First-principles data

YAg2Sb2 (Cmcm); r²SCAN; Sb 5p PDOS per atom integrated over occupied states: 3.6; barycentre of the filled part of the Sb 5p band referenced to the Fermi energy: -2.97 eV
Y5Ir4Cu (P4/mmm); r²SCAN; Y 4d PDOS per atom integrated over occupied states: 2.1; barycentre of the filled part of the Y 4d band referenced to the Fermi energy: -2.70 eV; Ir 5d PDOS per atom integrated over occupied states: 8.1; barycentre of the filled part of the Ir 5d band referenced to the Fermi energy: -2.55 eV; Cu 3d PDOS per atom integrated over occupied states: 9.7; barycentre of the filled part of the Cu 3d band referenced to the Fermi energy: -3.01 eV
Sr3UO2(TeO3)4 (C2/c); r²SCAN; U 6d PDOS per atom integrated over occupied states: 1.7; occupied U 6d band center relative to the valence band maximum: -3.49 eV; U 5f PDOS per atom integrated over occupied states: 2.5; occupied U 5f band center relative to the valence band maximum: -1.95 eV; Te 5s PDOS per atom integrated over occupied states: 1.3; occupied Te 5s band center relative to the valence band maximum: -7.72 eV
K2HgZn2H6 (P-1); r²SCAN; K 3p PDOS per atom integrated over occupied states: 6.0; occupied K 3p band center relative to the valence band maximum: -12.82 eV; Hg 5d PDOS per atom integrated over occupied states: 10; occupied Hg 5d band center relative to the valence band maximum: -5.03 eV; Zn 3d PDOS per atom integrated over occupied states: 10; occupied Zn 3d band center relative to the valence band maximum: -5.38 eV
BaCu12Si6 (R-3m); r²SCAN; Ba 5p PDOS per atom integrated over occupied states: 6.0; barycentre of the filled part of the Ba 5p band referenced to the Fermi energy: -13.51 eV; Cu 3d PDOS per atom integrated over occupied states: 9.7; barycentre of the filled part of the Cu 3d band referenced to the Fermi energy: -3.76 eV; Si 3p PDOS per atom integrated over occupied states: 3.5; barycentre of the filled part of the Si 3p band referenced to the Fermi energy: -3.99 eV
MgPdTe (C2); r²SCAN; Pd 4d PDOS per atom integrated over occupied states: 9.5; occupied Pd 4d band center relative to the valence band maximum: -3.09 eV; Te 5s PDOS per atom integrated over occupied states: 1.8; occupied Te 5s band center relative to the valence band maximum: -12.15 eV; Te 5p PDOS per atom integrated over occupied states: 4.8; occupied Te 5p band center relative to the valence band maximum: -3.73 eV
ordered HfTe1.5Se0.5 (P-3m1); r²SCAN+rVV10; Hf 5d PDOS per atom integrated over occupied states: 2.8; Te 5s PDOS per atom integrated over occupied states: 1.8; barycentre of the filled part of the Te 5s band referenced to the Fermi energy: -11.25 eV; Te 5p PDOS per atom integrated over occupied states: 4.4; barycentre of the filled part of the Te 5p band referenced to the Fermi energy: -2.80 eV; Se 4p PDOS per atom integrated over occupied states: 4.5
Mg7Al22O40 (Cm); r²SCAN; Al 3p PDOS per atom integrated over occupied states: 0.7; occupied Al 3p band center relative to the valence band maximum: -4.48 eV; O 2p PDOS per atom integrated over occupied states: 5.2; occupied O 2p band center relative to the valence band maximum: -3.31 eV
Ba6GaGe2 (Immm); r²SCAN; Ge 4s PDOS per atom integrated over occupied states: 1.7; barycentre of the filled part of the Ge 4s band referenced to the Fermi energy: -7.24 eV; Ge 4p PDOS per atom integrated over occupied states: 4.0; barycentre of the filled part of the Ge 4p band referenced to the Fermi energy: -1.05 eV
FrRbSeO3 (P-3m1); r²SCAN; Rb 4p PDOS per atom integrated over occupied states: 6.0; occupied Rb 4p band center relative to the valence band maximum: -9.42 eV; Se 4p PDOS per atom integrated over occupied states: 2.2; occupied Se 4p band center relative to the valence band maximum: -4.42 eV; O 2p PDOS per atom integrated over occupied states: 5.0; occupied O 2p band center relative to the valence band maximum: -2.02 eV
Be3Mn4Ge3O12S (P-43n); r²SCAN+U; Mn 3d PDOS per atom integrated over occupied states: 5.2; occupied Mn 3d band center relative to the valence band maximum: -2.08 eV; Ge 4s PDOS per atom integrated over occupied states: 0.5; occupied Ge 4s band center relative to the valence band maximum: -7.97 eV; Ge 4p PDOS per atom integrated over occupied states: 1.0; occupied Ge 4p band center relative to the valence band maximum: -4.93 eV
zinc-blende GaBi; r²SCAN+rVV10; Ga 4s PDOS per atom integrated over occupied states: 1.2; barycentre of the filled part of the Ga 4s band referenced to the Fermi energy: -6.59 eV; Ga 4p PDOS per atom integrated over occupied states: 2.0; Bi 6s PDOS per atom integrated over occupied states: 1.6; barycentre of the filled part of the Bi 6s band referenced to the Fermi energy: -11.33 eV; Bi 6p PDOS per atom integrated over occupied states: 3.2
LaY2Pd2 (P4/mbm); r²SCAN; La 5d PDOS per atom integrated over occupied states: 2.5; barycentre of the filled part of the La 5d band referenced to the Fermi energy: -1.68 eV; La 4f PDOS per atom integrated over occupied states: 0.1; barycentre of the filled part of the La 4f band referenced to the Fermi energy: -1.84 eV; Y 4d PDOS per atom integrated over occupied states: 1.8; barycentre of the filled part of the Y 4d band referenced to the Fermi energy: -2.01 eV
Mg5Au2 (C2/c); r²SCAN; Au 5d PDOS per atom integrated over occupied states: 9.8; barycentre of the filled part of the Au 5d band referenced to the Fermi energy: -5.30 eV
PdAuZnAl (P4mm); r²SCAN; Pd 4d PDOS per atom integrated over occupied states: 9.5; barycentre of the filled part of the Pd 4d band referenced to the Fermi energy: -3.81 eV; Au 5d PDOS per atom integrated over occupied states: 9.7; barycentre of the filled part of the Au 5d band referenced to the Fermi energy: -5.55 eV; Zn 3d PDOS per atom integrated over occupied states: 10; barycentre of the filled part of the Zn 3d band referenced to the Fermi energy: -7.79 eV
Cs2Ag2BaI6 (C2/m); r²SCAN+rVV10; I 5p PDOS per atom integrated over occupied states: 5.7; occupied I 5p band center relative to the valence band maximum: -1.44 eV
PbCuAsO4 (P-1); r²SCAN; As 4s PDOS per atom integrated over occupied states: 0.6; occupied As 4s band center relative to the valence band maximum: -10.08 eV; As 4p PDOS per atom integrated over occupied states: 1.2; occupied As 4p band center relative to the valence band maximum: -6.31 eV; O 2p PDOS per atom integrated over occupied states: 5.0; occupied O 2p band center relative to the valence band maximum: -4.20 eV
Ca3Pd8Cu (R3m); r²SCAN; Pd 4d PDOS per atom integrated over occupied states: 9.5; barycentre of the filled part of the Pd 4d band referenced to the Fermi energy: -2.73 eV; Cu 3d PDOS per atom integrated over occupied states: 9.9; barycentre of the filled part of the Cu 3d band referenced to the Fermi energy: -1.97 eV
Cu2PdGeSe4 (I-42m); r²SCAN; Ge 4p PDOS per atom integrated over occupied states: 2.2; Se 4p PDOS per atom integrated over occupied states: 4.5; barycentre of the filled part of the Se 4p band referenced to the Fermi energy: -3.84 eV
PuAl2Si2 (Imma); r²SCAN; Si 3p PDOS per atom integrated over occupied states: 2.6; barycentre of the filled part of the Si 3p band referenced to the Fermi energy: -4.24 eV
CaInNbO5 (C2/c); r²SCAN; In 5s PDOS per atom integrated over occupied states: 0.6; occupied In 5s band center relative to the valence band maximum: -4.93 eV; In 5p PDOS per atom integrated over occupied states: 0.7; occupied In 5p band center relative to the valence band maximum: -2.90 eV; Nb 4d PDOS per atom integrated over occupied states: 2.5; occupied Nb 4d band center relative to the valence band maximum: -3.54 eV
La8Ir3AsTe4 (R-3m); r²SCAN+rVV10; Te 5p PDOS per atom integrated over occupied states: 4.5; barycentre of the filled part of the Te 5p band referenced to the Fermi energy: -3.15 eV
Ba5Sb2O9(O2) (C2/c); r²SCAN; O 2p PDOS per atom integrated over occupied states: 5.1; occupied O 2p band center relative to the valence band maximum: -2.56 eV
SrIrIn2 (Cmcm); r²SCAN; Ir 5d PDOS per atom integrated over occupied states: 8.4; barycentre of the filled part of the Ir 5d band referenced to the Fermi energy: -2.09 eV; In 5s PDOS per atom integrated over occupied states: 1.3; barycentre of the filled part of the In 5s band referenced to the Fermi energy: -5.65 eV; In 5p PDOS per atom integrated over occupied states: 2.2; barycentre of the filled part of the In 5p band referenced to the Fermi energy: -2.73 eV